- tetragonal Al₄AsPN₂ (P4̄2m, tetragonal): PET-OMAD-S (machine-learned potential) volume of the conventional unit cell (Z = 1) 121.9 Å³
- CaF2-type cobalt disilicide: PET-MAD-S 1.6 (machine-learned potential) unit cell volume 149.7 Å³, number of atoms in the cell 12, volume per atom 12.47 Å³
- CrB-type AlZr (Cmcm, orthorhombic): r²SCAN unit cell volume (Z = 4) 157.0 Å³
- orthorhombic WTaCaC (Cmcm, orthorhombic): r²SCAN cell volume V 3194 Å³, number of formula units Z 40, volume per atom 19.96 Å³
- orthorhombic TiGeSi (F222, orthorhombic): PET-OMat-S (machine-learned potential) cell volume V 363.9 Å³, number of atoms in the cell 24
- WAlO4 (P-421m): PET-MAD-S 1.6 (machine-learned potential) volume of the unit cell (Z = 2) 121.1 Å³
- trigonal BiSnInAg₉ (P3m1, trigonal): PBE unit cell volume 238.7 Å³, number of formula units Z 1, volume per atom 19.89 Å³
- rhombohedral MoNb (R3̄m, rhombohedral): LAK cell volume V (hexagonal axes, 6 atoms) 108.3 Å³
- tetragonal NiMnCoFe (P4mm, tetragonal): CHGNet 0.3.0 (machine-learned potential) volume of the unit cell (Z = 1) 47.21 Å³
- cubic MgTiF₆ (magnesium hexafluorotitanate) (Fm3̄m, cubic): HSE06 volume of the unit cell (32 atoms) 455.6 Å³
- cubic CoSbS (cobalt antimony sulfide) (P2₁3, cubic): LDA cell volume V (12 atoms) 185.9 Å³
- NbW8 (I4/mmm): r²SCAN unit cell volume 290.0 Å³, number of formula units Z 2, volume per atom 16.11 Å³
- tetragonal Zn₄CuIr₃ (I4/mmm, tetragonal): PET-MAD-S 1.6 (machine-learned potential) unit cell volume 212.6 Å³, number of formula units Z 2
- tetragonal Cu₂CaO₂ (I4₁/amd, tetragonal): PBE unit cell volume (Z = 4) 272.9 Å³, volume per atom 13.65 Å³
- CaRhP (P63/mmc): LDA volume of the conventional unit cell 110.9 Å³, number of atoms in the cell 6
- cubic GaCs₂SbBr₆ (Fm3̄m, cubic): r²SCAN+rVV10 unit-cell volume 1433 Å³, number of atoms in the cell 40, volume per atom 35.82 Å³
- tetragonal Al₄NP₂As (P4̄m2, tetragonal): PET-OMat-S (machine-learned potential) volume of the unit cell (Z = 1) 145.8 Å³
- triclinic SnBe₂SiSbAs₃ (P1, triclinic): PBEsol cell volume V 173.3 Å³, number of formula units Z 1, volume per atom 21.67 Å³
- monoclinic Fe₂Zr₂Sc₂Si₃Ge (Cm, monoclinic): PBEsol volume of the unit cell 317.1 Å³, number of formula units Z 2
- tetragonal InNaTe₂ (I4̄2d, tetragonal): PBE unit cell volume 635.0 Å³, number of atoms in the cell 16, volume per atom 39.69 Å³
- rhombohedral ReTa₁₅Ag₁₆O₄₈ (R3̄, rhombohedral): r²SCAN unit cell volume (hexagonal axes) 2899 Å³, number of formula units Z 3
- orthorhombic BiRhLa (Pnma, orthorhombic): r²SCAN unit cell volume 296.6 Å³, number of formula units Z 4, volume per atom 24.72 Å³
- AgInSe2 (Imma): PET-MAD-S 1.6 (machine-learned potential) unit cell volume 718.2 Å³, number of formula units Z 8
- tetragonal GaHg₂CuS₄ (I4̄2m, tetragonal): LDA conventional cell volume 337.4 Å³, number of atoms in the cell 16